First-principles data

MS2 gives SrC6 (Pm-3m) a volume of 10.6 Å³ per atom.
r²SCAN+U shifted to the HSE06 gap gives Ge2V2O7 (C2/c) a refractive index at long wavelengths of 1.85, an electronic permittivity of 3.41, a refractive index at 589 nm of 1.88, a birefringence at long wavelengths of 0.066, a birefringence at 589 nm of 0.074 and a Abbe number of 28.
MACE-MPA-0 (machine-learned potential) predicts that In2GaAl2P5 (I-4m2) has a bulk modulus of 83 GPa.
DFT-PBEsol gives ScV2B6 (P6/mmm) (P6/mmm order with 42% unlike pairs) an elastic constant C33 of 449.0 GPa, an elastic constant C44 of 252.6 GPa, a highest zone-centre vibration of the computed cell of 951.9 cm⁻¹, an energy relative to the P6/mmm order with 50% unlike pairs of -13.86 meV/atom, a Poisson's ratio (Hill average) of 0.136 and a longitudinal speed of sound in a polycrystal of 11.23 km/s.